Calculated properties

Calculations on Tb5Al4C6H2 (R3m) with DFT-r2SCAN (remark: 4f moments left out) yield a net moment of 0.00 μB/atom.